Ag$_{2}$PuCl$_{6}$ [C2/m, #12] by v2-sregTM (remark: another spin order may be lower) => total moment μ$_{tot}$ 4.00 μB per formula unit
TiTa$_{2}$Au$_{2}$C$_{2}$ [R$\bar{3}$m, #166] by r²SCAN => total moment μ$_{tot}$ 0.00 μB per formula unit
FeNiGa$_{2}$ [Fm$\bar{3}$m, #225] by r²SCAN => total moment μ$_{tot}$ 0.00 μB per formula unit
monoclinic SrLaMgRuO6 [Pc] by r²SCAN => total moment μ$_{tot}$ 0.00 μB per formula unit